Simulation summary

A substitutional La impurity at the Ca site in Sr2CaBN3 in P4/mmm was studied in r2SCAN with HSE06 band edges, where its trap level Et − Ev (+1/0) equals 1.70 eV and its trap depth Ec − Et (+1/0) equals 0.00 eV.